r2SCAN run on orthorhombic La₃Cu₂Zn₂Si₄ [Immm] finished: net moment = 0.04 μB/atom
r2SCAN run on ScGeSe [P4/nmm] finished: net moment = 0.00 μB/atom
r2SCAN run on SrZn2(AsO4)2 [P21/c] finished: net moment = 0.00 μB/atom
r2SCAN+rVV10 run on triclinic Zr₂WO₇ [P1] finished: net moment = 0.00 μB/atom
r2SCAN run on monoclinic Sr₃CuTa₂O₉ [C2/m] finished: net moment = 0.00 μB/atom
r2SCAN+rVV10 run on Cs3Ce2ZrS6 [C2/m] finished: net moment = 0.00 μB/atom
r2SCAN run on rhombohedral ScInTe₃ [R3m] finished: net moment = 0.00 μB/atom
r2SCAN run on Co2AgCu [R-3m], (11-20) surface, 7.7 Å film finished: net moment = 0.95 μB/atom